Simulation summary

Compound	Space group	Case	Theory	Remark	Result	lab value
amorphous Ge17Sb48Te35 (at.%)	-	-	r2SCAN+rVV10	a learned potential made the glass	density 5.93 g/cm³	-
InIrO4	P2/c	-	DFT (r2SCAN)	-	density 8.72 g/cm³; energy above competing phases 81 meV/atom; cohesive energy 4.65 eV/atom; states at Fermi level 0.37 per eV per atom	-
hexagonal LuInO3	P63cm	-	DFT (r2SCAN)	-	density 8.29 g/cm³; energy above competing phases 33 meV/atom; cohesive energy 5.87 eV/atom	density = 8.3 g/cm³
rhombohedral RbHfAsS	R3m	-	DFT (r2SCAN)	-	density 6.00 g/cm³; cohesive energy 4.55 eV/atom	-
hexagonal Ba2CuO2(BO3)	P63/m	-	DFT (r2SCAN)	-	density 4.96 g/cm³; energy above competing phases 179 meV/atom; cohesive energy 5.38 eV/atom	-
monoclinic C10H10F4N2Zn	P21/c	-	r2SCAN+D3(BJ)	-	density 1.961 g/cm³; mean distance to the nearest neighbour 1.226 Å; lattice constant a 6.958 Å; lattice constant b 17.54 Å; lattice constant c 8.808 Å; β of the conventional cell 109.2 °	-
cubic In	Fm-3m	no spin	DFT (r2SCAN)	-	density 7.27 g/cm³; cohesive energy 2.40 eV/atom; states at Fermi level 0.436 per eV per atom	In (I4/mmm): cohesive energy = 2.6 eV per atom (sublimation energy); In (face-centred tetragonal, I4/mmm): density = 7.31 g/cm³ (293 K)
Ca2CrNbO6	P21/c	-	r2SCAN+U	-	density 4.65 g/cm³; energy above competing phases -25 meV/atom	-